* C7H7NO5U in P-1: r²SCAN+rVV10 bulk modulus K 19 GPa
* ordered In0.25Ga0.5Al0.25Sb in P-42m, ε_biax = -1% in the (001) plane: SevenNet-l3i5 (machine-learned potential) mean atomic volume 31.2 Å^3/atom
* Sr3Au8Bi in R3m: r2SCAN meta-GGA 400–700 nm absorption cross section per volume of a sphere in water in the small-particle limit 21 μm²/μm³, 700–1350 nm absorption cross section per volume of a sphere in water in the small-particle limit 4.3 μm²/μm³
* Rb3AlGa2O6 in C2/m: MACE-MPA-0 (machine-learned potential) minimum optical phonon frequency ω_min at the Γ point (imaginary modes negative) 69.20 cm-1
* BiMnO(PO4) in P-1, at T = 300 K: r²SCAN+U median heat-carrier MFP 38 nm, thermal-conductivity-weighted median phonon group velocity 2.3 km s⁻¹, median heat-carrier lifetime 13 ps
* SrPt2AlSi in P4/nmm: r2SCAN meta-GGA Al NQCC (absolute value) 2.64 MHz, max. NQR freq. (Al) 0.791 MHz, electric field gradient V_zz at Si -0.72 ×10²¹ V/m², η of the EFG at Si 0.00
* Rh2B in Pnnm: r2SCAN meta-GGA (remark: doubtful: a label or description may not fit the structure that was computed) lattice parameter along the a axis 4.548 Å, b lattice parameter 4.958 Å
* Zr2GaC in R3m: r2SCAN meta-GGA interband imaginary permittivity ε″ at 3 eV 13, interband imaginary permittivity ε″ at 5 eV 11
* YAlGe in Cmcm: r2SCAN meta-GGA 400–700 nm absorption cross section per volume of a sphere in water in the small-particle limit 11 μm²/μm³, 700–1350 nm absorption cross section per volume of a sphere in water in the small-particle limit 4.5 μm²/μm³
* ordered CaZn2Ga0.5Al1.5 in P-4m2: r2SCAN meta-GGA 400–700 nm absorption cross section per volume of a sphere in water in the small-particle limit 13 μm²/μm³, 700–1350 nm absorption cross section per volume of a sphere in water in the small-particle limit 7.4 μm²/μm³
* Na2BaNpBr8 in P2/m: r²SCAN+rVV10 ΔH_f -1.85 eV per atom
* Ca5Al2 in Ibam: r2SCAN meta-GGA energy width ΔE of the hyperbolic window 0.00 eV, mean ε2 over 800–2500 nm (interband only, no Drude term) 34